Simulation summary

According to r2SCAN, HfPd2Pt5 (Fmmm) has an incompressibility of 235 GPa. According to r2SCAN, Sr3IrC4 (C2/m) has an incompressibility of 60 GPa. According to r2SCAN, Dy11S16 (P2_12_12) has an incompressibility of 70 GPa. At the r2SCAN level, orthorhombic molybdenum digermanide shows an incompressibility of 172 GPa.